At the DFT (r2SCAN) level, monoclinic PdK2I2Br4 [Cm] shows an atomic volume of 33.2 Å3/atom.

At the DFT (r2SCAN) level, orthorhombic Fe3CaO5 [Cmcm] shows a net magnetic moment μ of 0.00 μB/atom.

According to DFT (r2SCAN), YNiAl4 [Cmcm] has a bulk resistivity at room temperature of 17.8 uOhm cm.

At the RPBE level, ScYAl2N4 [R3m] shows an atomic volume of 11.0 Å3/atom.

At the DFT-PBEsol level, hexagonal Co6WTa [P-6m2] shows a minimum optical phonon frequency ω_min at the Γ point (imaginary modes negative) of 109.2 cm-1, a phonon-limited in-plane resistivity ρab at 300 K of 17.85 uOhm cm, a ρc (phonon-limited, 300 K) of 10.99 uOhm cm, an electron-phonon coupling strength λ of 0.212 and a conduction-electron mean free path at 300 K of 8.422 nm.

At the a calculation of effective masses (r²SCAN on HSE06's structure, without spin-orbit coupling) level, hexagonal AlInSiO4 [P63] shows a smallest principal effective mass of holes of 3.03 m_e, a hole effective mass in the heaviest direction of 7.95 m_e, a vertical energy spacing from the valence band edge to the next band below of 0.13 eV, a minimum interband spacing to the next-higher band over near-edge electron states of 0.85 eV and a closest approach in energy of the top valence band to the next lower band around the VBM of 0.00 eV.

According to DD-r²SCANH, orthorhombic TiPN3 [Pmc21] has an offset of the lowest direct gap above the band gap computed with DD-r²SCANH of 0.55 eV.

According to r²SCAN+rVV10, RaB2S4 [I422] has a density ρ of 4.00 g/cc, a decomposition energy (negative if stable) of 46 meV per atom and a cohesive energy per atom of 4.89 eV/atom.